## Mn4P6ON12 (I-43m)
r²SCAN results
vibrational free energy (50 K): 102 meV/atom
vibrational free energy (100 K): 101 meV/atom
vibrational free energy (200 K): 96 meV/atom
vibrational free energy (298 K): 85 meV/atom
vibrational free energy (600 K): 23 meV/atom
vibrational free energy (1000 K): -109 meV/atom

## Ba2ScSbO6 (Fm-3m)
r²SCAN results
vibrational free energy (50 K): 58 meV/atom
vibrational free energy (100 K): 56 meV/atom
vibrational free energy (200 K): 45 meV/atom
vibrational free energy (298 K): 26 meV/atom
vibrational free energy (600 K): -69 meV/atom
vibrational free energy (1000 K): -253 meV/atom

## Rb2AgAsS4 (P-1)
r²SCAN+rVV10 results
vibrational free energy (50 K): 29 meV/atom
vibrational free energy (100 K): 22 meV/atom
vibrational free energy (200 K): -3 meV/atom
vibrational free energy (298 K): -39 meV/atom
vibrational free energy (600 K): -191 meV/atom
vibrational free energy (1000 K): -452 meV/atom

## HfMn2 (P6_3/mmc)
r²SCAN results
vibrational free energy (50 K): 32 meV/atom
vibrational free energy (100 K): 29 meV/atom
vibrational free energy (200 K): 12 meV/atom
vibrational free energy (298 K): -16 meV/atom
vibrational free energy (600 K): -144 meV/atom
vibrational free energy (1000 K): -373 meV/atom